Compound; Space group; Theory; Result
Cs2NbO6Sb; P4/mmm, no. 123; DFT (PBE); "unit cell volume 144.1 Å³; number of atoms in the cell 10"
S3SnSr; Pnma, no. 62; HSE06+D3; unit cell volume (20 atoms) 432.6 Å³
SbOBr; Pnma; PBE+D3(BJ); unit cell volume (Z = 4) 251.6 Å³
Co2Ge2Si; P-3m1, no. 164; SevenNet-l3i5 (machine-learned potential); "unit cell volume (Z = 1) 66.36 Å³; volume per atom 13.27 Å³"